- epsilon-tricopper antimonide(001), Sb-terminated, with Cu beneath: r2SCAN E$_{vac}$ − E$_F$ 4.56 eV